{"formula": "Ba₂MnPuS₅", "sg": "Cmc2₁", "xc": "r²SCAN+rVV10", "absolute local spin moment on Mn including SOC [μ_B]": 3.98, "absolute local spin moment on Pu including SOC [μ_B]": 3.81}
{"formula": "TiV3Sb2(PO4)6", "sg": "P1", "xc": "r²SCAN+U", "absolute local spin moment on Ti including SOC [μ_B]": 0.70, "absolute local spin moment on V including SOC [μ_B]": 1.51, "total spin magnetization with SOC [μB per formula unit]": 7.00}
{"formula": "Na₃LiU₃S₈", "sg": "R3̄m", "xc": "r2SCAN", "absolute local spin moment on U including SOC [μ_B]": 1.78, "total spin magnetization with SOC [μB per formula unit]": 5.67}
{"formula": "GdCuOTe", "sg": "P4/nmm", "xc": "r2SCAN", "absolute local spin moment on Gd including SOC [μ_B]": 6.83}
{"formula": "Rh4Pt5Cu", "sg": "P4/mmm", "xc": "r2SCAN", "absolute local spin moment on Pt including SOC [μ_B]": 0.14, "total spin magnetization with SOC [μB per formula unit]": 1.15}
{"formula": "MoNi2Pt9", "sg": "P4/mmm", "xc": "r2SCAN", "absolute local spin moment on Mo including SOC [μ_B]": 0.47, "absolute local spin moment on Ni including SOC [μ_B]": 1.15, "total spin magnetization with SOC [μB per formula unit]": 4.29}
{"formula": "Cs2Ac2NpSe6", "sg": "C2/m", "xc": "r²SCAN+rVV10", "absolute local spin moment on Np including SOC [μ_B]": 2.90}
{"formula": "RbPuSnI₆", "sg": "P312", "xc": "r²SCAN+U", "absolute local spin moment on Pu including SOC [μ_B]": 4.76, "total spin magnetization with SOC [μB per formula unit]": 4.86}
{"formula": "Rb₃Bi₂USe₆", "sg": "C2/m", "xc": "r²SCAN+rVV10", "absolute local spin moment on U including SOC [μ_B]": 2.47}
{"formula": "vanadium diantimonide (VSb₂)", "sg": "Fddd", "xc": "r2SCAN", "absolute local spin moment on V including SOC [μ_B]": 1.58}
{"formula": "MnFe₂SnC", "sg": "C2/m", "xc": "r2SCAN", "absolute local spin moment on Mn including SOC [μ_B]": 2.85, "absolute local spin moment on Fe including SOC [μ_B]": 2.33}
{"formula": "Bi₂NiPdO₆", "sg": "P2₁/c", "xc": "r²SCAN+U", "absolute local spin moment on Ni including SOC [μ_B]": 1.65}